Calculated properties

Compound; Space group; Functional; Volume of the unit cell (Z = 1) [Å³]; Volume per atom [Å³]
Zr2Mo3Tc4Pb; P4/mmm; DFT-PBEsol; 169.8; 16.98